Q: What does GGA-PBEsol give for MoZn<sub>7</sub> [Fm-3m]?
A: The net magnetic moment μ is 0.00 μB per atom.

Task: estimate the PET-MAD-S 1.6 (machine-learned potential) result for Ag<sub>2</sub>CuIn [F-43m] (remark: without LO-TO splitting).
Answer: ω<sub>max</sub>(Γ) 155 cm^-1

Task: estimate the r2SCAN meta-GGA result for TaRh<sub>3</sub> [R-3m].
Answer: unscreened intraband plasma energy 4.56 eV, smallest principal Drude plasma energy ħω_p 3.67 eV, lowest plasmon frequency 10.37 eV, total solar absorptance of an opaque surface 40 %, T<sub>vis</sub> of a 10 nm film 14 % and bandwidth of hyperbolic dispersion 0.00 eV

Q: What does r2SCAN+rVV10 give for PtS<sub>4</sub>F [P-1]?
A: The convex hull distance ΔE<sub>hull</sub> is 142 meV atom⁻¹, the cohesive energy (E<sub>coh</sub>) is 3.68 eV atom⁻¹, the density ρ is 4.39 g cm⁻³ and the energy of formation including the spin-orbit interaction is -0.449 eV atom⁻¹.

Task: estimate the r2SCAN with HSE06 band edges result for interstitial O in ordered Ga<sub>1.5</sub>Al<sub>0.5</sub>O<sub>3</sub> [P-1] (in the growth that favours it most) (remark: further charges may be stable).
Answer: ΔE<sub>f</sub>(q = +1) with the Fermi energy at the VBM 2.08 eV, ΔE<sub>f</sub>(q = 0) with the Fermi energy at the VBM 3.39 eV, ΔE<sub>f</sub>(q = -1) with the Fermi energy at the VBM 6.62 eV and ΔE<sub>f</sub>(q = -2) with the Fermi energy at the VBM 9.75 eV

Task: estimate the HSE06 hybrid DFT result for the Bi<sub>6</sub>MgNb<sub>3</sub>O<sub>18</sub> (001) surface [P1] (outermost layer O, subsurface O and Nb<sub>2</sub>O, from the bulk band edges).
Answer: CBM depth below vacuum 6.28 eV

Task: estimate the r2SCAN meta-GGA result for NaZnSiO3(OH) [P212121].
Answer: phonon cut-off frequency ν<sub>max</sub> 2924 cm^-1, highest zone-center longitudinal optical phonon frequency 2924 cm^-1, average phonon frequency 561 cm^-1, Debye temp. (from avg. phonon frequency) 1076 K, largest frequency gap in the phonon band structure 1569 cm^-1 and zero-point energy 104.3 meV atom⁻¹

Task: estimate the r2SCAN meta-GGA result for MgAu<sub>4</sub>Zn<sub>2</sub>Al [R-3m].
Answer: product of resistivity and electron mean free path along the least favourable axis 10.7 ×10⁻¹⁶ Ω m²

Task: estimate the r2SCAN+U+rVV10 shifted to the HSE06 gap result for ordered VI<sub>1.5</sub>Br<sub>0.5</sub> [C2/m].
Answer: n<sub>∞</sub> 2.10, electronic dielectric constant 4.39, 589 nm refractive index 2.16, long-wavelength birefringence 0.072, birefringence at a wavelength of 589 nm 0.085 and Abbe number (ν<sub>d</sub>) 22

Q: What does anisotropic Eliashberg theory in r2SCAN give for TcRuSi [Pnma] (spin-orbit: if heavy)?
A: The T<sub>c</sub> (anisotropic Eliashberg, r2SCAN, any SOC correction included) is 4.9 K.

Q: What does r2SCAN+rVV10 give for TaTe<sub>2</sub>Cl<sub>6</sub> [P-1]?
A: The heat of formation is -1.22 eV atom⁻¹.

Task: estimate the r2SCAN+rVV10 result for NpSeBr [Pmmn].
Answer: m*<sub>DOS</sub>,h 7.2 m_e, valence band effective density of states N<sub>v</sub> at 300 K 4.8e+20 cm⁻³ and spacing between the uppermost valence band and the next one of like spin 0.27 eV

Q: What does SevenNet-l3i5 (machine-learned potential) give for Cr5MoGe2 [P-4m2]?
A: The V/N is 12.6 A^3/atom.

Task: estimate the r2SCAN meta-GGA result for VW2MnB4 [Pmm2].
Answer: photon-energy span of the hyperbolic band 0.00 eV, C* value in CIELAB colour space 4, L* 78.2, redness (a*) -1, b* 4 and lowest plasma energy ħω_p over all polarisations 3.85 eV

Task: estimate the r2SCAN meta-GGA result for RbAg<sub>5</sub>S<sub>3</sub> [P-62c].
Answer: convex hull distance ΔE<sub>hull</sub> 0.0 meV atom⁻¹, cohesive energy (E<sub>coh</sub>) 3.06 eV atom⁻¹ and density ρ 5.64 g cm⁻³

Q: What does r2SCAN+rVV10 give for Ba<sub>3</sub>Cu<sub>4</sub>Sb<sub>4</sub> [C2/m]?
A: The 46 component of the elastic stiffness tensor in Voigt notation is -0.2 GPa.